DFT results

* NbMoCo₆ in P4/mmm: DFT-r2SCAN (remark: another spin order may be lower) magnetic moment 5.44 μB per formula unit